Q: What does anisotropic Eliashberg theory in r²SCAN give for SrAuAl [Pnma, No. 62]?
A: The anisotropic Eliashberg T_c (r2SCAN) is 0.0 K.

Q: What does anisotropic Eliashberg theory in r²SCAN give for Zr2TiMoGa2 [Immm, No. 71]?
A: The anisotropic Eliashberg T_c (r2SCAN) is 1.0 K.